When K1 Nd3 Te4 (space group R3̄m, rhombohedral) is calculated with r2SCAN+rVV10, the shear modulus is 20 GPa and the elastic modulus is 51 GPa.